r2SCAN run on orthorhombic La3NF6 (Imm2) finished: cell volume = 314.4 Å³, number of formula units Z = 2, volume per atom = 15.72 Å³
r2SCAN+rVV10 run on beta-ZrSi (Cmcm) finished: cell volume (Z = 4) = 140.1 Å³, volume per atom = 17.51 Å³
r2SCAN run on orthorhombic LuSI (Pmmn) finished: cell volume = 204.7 Å³, number of atoms in the cell = 6
SevenNet-0 (machine-learned potential) run on rhombohedral TiScBi2O6 (R3) finished: cell volume (hexagonal axes) = 402.9 Å³, number of atoms in the cell = 30
HSE06 run on orthorhombic Ti5AgPt4 (Pmmm) finished: cell volume = 154.6 Å³, number of formula units Z = 1
SG4 run on tetragonal ScSrSb (I4/mmm) finished: cell volume (Z = 4) = 352.7 Å³, volume per atom = 29.39 Å³
rVV10 run on monoclinic InAsSb2Se2Te4 (Pm) finished: cell volume = 303.4 Å³, number of formula units Z = 1, volume per atom = 30.34 Å³
PBE+D3(BJ) run on monoclinic W2Ta2S5Se3 (Pm) finished: cell volume (12 atoms) = 228.6 Å³
vdW-DF-cx run on Cs4HCl2Br (P2/m) finished: cell volume (8 atoms) = 321.8 Å³
r2SCAN run on tetragonal SnFCl (P4/nmm) finished: cell volume = 117.9 Å³, number of formula units Z = 2
r2SCAN run on NaMn2CuP2 (I4mm) finished: cell volume (Z = 2) = 234.6 Å³
r2SCAN, at 300 K with vibrations run on tetragonal In5RhCe (P4/mmm) finished: cell volume (7 atoms) = 167.5 Å³
PBEsol run on SrPt2O6 (P-31m) finished: cell volume = 125.8 Å³, number of atoms in the cell = 9, volume per atom = 13.98 Å³
LDA run on tetragonal SiTe2 (I4/mcm) finished: cell volume = 302.1 Å³, number of atoms in the cell = 12, volume per atom = 25.18 Å³
r2SCAN+rVV10 run on tetragonal Ga2MgTe4 (I-42m) finished: cell volume (14 atoms) = 443.0 Å³
LDA run on rhombohedral Cl (R-3m) finished: cell volume (hexagonal axes) = 148.5 Å³, number of atoms in the cell = 6, volume per atom = 24.76 Å³
PBEsol run on rhombohedral ScYCSe (R3m) finished: cell volume (hexagonal axes, Z = 3) = 212.1 Å³
PET-OMat-S (machine-learned potential) run on orthorhombic Al2InSb3 (Imm2) finished: cell volume (Z = 2) = 385.9 Å³
r2SCAN run on Cd2Mg3ZnSe6 (P1) finished: cell volume = 317.5 Å³, number of formula units Z = 1
PBEsol run on PtZn2Au (P4/mmm) finished: cell volume = 58.68 Å³, number of atoms in the cell = 4
r2SCAN+rVV10 run on CoSn3 (Cmce) finished: cell volume = 659.2 Å³, number of atoms in the cell = 32
LDA run on monoclinic ZnGe (C2/m) finished: cell volume = 148.7 Å³, number of atoms in the cell = 8
r2SCAN run on orthorhombic Li4KCsAsP (Pmm2) finished: cell volume = 196.4 Å³, number of formula units Z = 1, volume per atom = 24.55 Å³
r2SCAN+rVV10 run on triclinic PbTlSbO3 (P-1) finished: cell volume (12 atoms) = 234.7 Å³